orthorhombic Li2Si2O5 (LS2) [No. 37] by r2SCAN => density 2.45 g/cm³, energy above competing phases -2 meV/atom, cohesive energy 5.80 eV/atom; vs measured: density = 2.454 g/cm³ (orthorhombic)
tetragonal CaCl4F4Pb3 [No. 99] by r2SCAN => highest vibration at Γ, without the longitudinal shift 373 cm⁻¹, strongest Raman line between 120 and 400 cm⁻¹ 165 cm⁻¹, scattering efficiency of the strongest Raman line between 120 and 400 cm⁻¹ 64.6 10⁻⁹ per cm and steradian, scattering efficiency of all the Raman lines between 120 and 400 cm⁻¹, longitudinal ones aside 246.1 10⁻⁹ per cm and steradian, share of the strongest Raman line between 120 and 400 cm⁻¹ in the spectrum's area 21 %
Mg2Mn2Fe6As5 [P4] by r2SCAN => volume 15.2 Å³ per atom
rhombohedral InNaS4Ta2 [No. 166] by r²SCAN+rVV10 => formation energy -1.20 eV per atom
hexagonal Be5Mn4Ni3 [No. 187] by r2SCAN => density 5.73 g/cm³, cohesive energy 4.01 eV/atom, states at Fermi level 0.53 per eV per atom
tetragonal F3Li3MnO [No. 129] by r²SCAN+U => largest atomic moment 4.13 μB, magnetisation 0.00 T, lead of parallel spins over the best other order -76 meV per magnetic atom
tetragonal Al5Mo3 [No. 123] by PBEsol => volume 15.0 Å³ per atom
trigonal BaO2Rb2 [No. 164] by HSE06 => formation energy -1.51 eV per atom
HfSn2S6 [R-3], sheet, 2 layers by PET-OMat-S+D3(BJ) (machine-learned potential) => cleavage energy 0.35 J/m²
antifluorite dipotassium sulfide by PBE0 => calculated band gap 4.12 eV
rhombohedral CNNb3 [No. 160] by PW91 (remark: doubtful: it includes the strain energy of another functional's geometry) => formation energy -0.84 eV per atom
orthorhombic Pb(OH)Br (lead hydroxide bromide) [No. 62] by r2SCAN => calculated least direct gap 3.64 eV
orthorhombic Au2Ti [No. 71] by r2SCAN => bulk modulus 164 GPa
Rb2Ac2Bi2O [I4/mmm] by r²SCAN+rVV10 => magnetic moment 0.00 μB per atom
hexagonal GeLaSi [No. 194], fixed LaCuSi cell by PBEsol => mean distance to the nearest neighbour 2.665 Å, mean distance from the Ge site to its 3 nearest neighbours 2.413 Å
Ba7HfSn6O21 [P4/mmm] by HSE06 => volume 14.1 Å³ per atom